DFT results

Within r2SCAN+U, BaO11V6 (space group No. 63) is found to have an electron DOS mass mde of 5.9 m₀, an effective density of states for electrons at room temperature of 3.6e+20 per cm³, an energy of the next same-spin conduction band above the lowest conduction band of 0.00 eV, an energy of the opposite-spin conduction band minimum above the CBM of 0.75 eV, a hole effective mass of 4.4 m₀ and a valence band DOS mass of 3.3 m₀.

LaInTe2 (space group R3m) was studied in r2SCAN+rVV10, where its electron DOS mass mde equals 1.5 m₀, its effective density of states for electrons at room temperature equals 4.6e+19 per cm³, its energy of the next conduction band above the lowest one equals 0.84 eV, its hole effective mass equals 0.27 m₀, its valence band DOS mass equals 0.26 m₀ and its VB effective density of states at room temperature equals 3.2e+18 per cm³.

C6CoCs2N6Rb (space group No. 14) was studied in r2SCAN, where its electron DOS mass mde equals 22 m₀, its effective density of states for electrons at room temperature equals 2.6e+21 per cm³, its energy of the next conduction band above the lowest one equals 0.00 eV, its valence band DOS mass equals 30 m₀, its VB effective density of states at room temperature equals 4.1e+21 per cm³ and its energy separation between the two highest valence bands equals 0.00 eV.

Ba3Na2PaS6 (space group No. 12) was studied in r2SCAN+rVV10, where its electron DOS mass mde equals 1.1 m₀, its effective density of states for electrons at room temperature equals 2.8e+19 per cm³, its energy of the next same-spin conduction band above the lowest conduction band equals 0.26 eV, its energy of the opposite-spin conduction band minimum above the CBM equals 0.09 eV, its valence band DOS mass equals 14 m₀ and its VB effective density of states at room temperature equals 1.3e+21 per cm³.

Within r2SCAN+rVV10, OSr3Te2 (space group No. 15) is found to have an electron DOS mass mde of 1.2 m₀, an effective density of states for electrons at room temperature of 3.2e+19 per cm³, an energy of the next conduction band above the lowest one of 0.06 eV, a hole effective mass of 1.6 m₀, a valence band DOS mass of 2.6 m₀ and a VB effective density of states at room temperature of 1.1e+20 per cm³.

CdF6Fe2 (space group No. 136) was studied in r2SCAN+U, where its electron DOS mass mde equals 0.51 m₀, its effective density of states for electrons at room temperature equals 9.2e+18 per cm³, its energy of the next same-spin conduction band above the lowest conduction band equals 1.43 eV, its hole effective mass equals 24 m₀, its valence band DOS mass equals 16 m₀ and its VB effective density of states at room temperature equals 1.7e+21 per cm³.

Within r2SCAN+U, SrBi3Fe3TiO12 (space group R3) is found to have an electron DOS mass mde of 10 m₀, an effective density of states for electrons at room temperature of 7.9e+20 per cm³, an energy of the next same-spin conduction band above the lowest conduction band of 0.07 eV, a hole effective mass of 5.1 m₀, a valence band DOS mass of 11 m₀ and a VB effective density of states at room temperature of 8.7e+20 per cm³.

Within r2SCAN+rVV10, C5H5N3O (space group P21/c) is found to have an electron DOS mass mde of 1.5 m₀, an effective density of states for electrons at room temperature of 4.4e+19 per cm³, an energy of the next conduction band above the lowest one of 0.17 eV, a hole effective mass of 11 m₀, a valence band DOS mass of 13 m₀ and a VB effective density of states at room temperature of 1.2e+21 per cm³.